DFT results

SrEuIr<sub>4</sub>Ge<sub>4</sub> (Cmmm) / HISS / volume of the conventional unit cell: 369.8 Å³ / number of atoms in the cell: 20
BaMg<sub>2</sub>O<sub>3</sub> (Immm) / DFT (PBEsol) / unit cell volume (12 atoms): 157.2 Å³
La<sub>4</sub>NiSi<sub>5</sub>O<sub>18</sub> (Pm) / r2SCAN meta-GGA / cell volume (28 atoms): 404.6 Å³
La<sub>3</sub>Ni<sub>2</sub>IrZn<sub>3</sub> (P-62m) / r2SCAN meta-GGA / unit cell volume (Z = 1): 182.1 Å³